Computed values

magnesium beryllium aluminum nitride MgBe2Al2N4 (space group #164) by r2SCAN -> cell volume V 79.56 Å³, number of formula units Z 1
B1 N1 Zr3 (space group #63) by r2SCAN -> volume of the unit cell 300.6 Å³, number of atoms in the cell 20
iron molybdenum germanide FeMo5Ge2 (space group #115) by PBEsol -> volume of the unit cell (8 atoms) 114.4 Å³, volume per atom 14.30 Å³
Sr2ZrPbO6 (space group Fm-3m) by PBE -> unit cell volume (40 atoms) 607.8 Å³
Ge1 Mg1 O3 (space group #160) by LDA -> cell volume V (hexagonal axes) 173.9 Å³, number of atoms in the cell 15
platinum titanium sulfide Pt2TiS6 (space group #162) by r2SCAN+rVV10 -> volume of the unit cell 349.9 Å³, number of formula units Z 2
C1 Ge2 Si2 Sn1 (space group #44) by PET-OMat-S (machine-learned potential) -> unit cell volume 235.9 Å³, number of atoms in the cell 12, volume per atom 19.66 Å³
indium gallium aluminum phosphide InGaAlP3 (space group #156) by PBE+D3(BJ) -> unit cell volume 132.4 Å³, number of formula units Z 1
Ge1 Pb2 Te4 (space group #11) by PBEsol -> cell volume V (Z = 2) 443.8 Å³
silver aluminum sulfide AgAlS2 (space group #156) by r2SCAN+rVV10 -> cell volume 72.52 Å³, number of formula units Z 1
TiIr2 (space group I41/amd) by PBEsol -> cell volume 343.4 Å³, number of atoms in the cell 24
CaMgLa4Zn6 (space group I4/mmm) by r2SCAN+D3(BJ) -> cell volume V (Z = 2) 575.9 Å³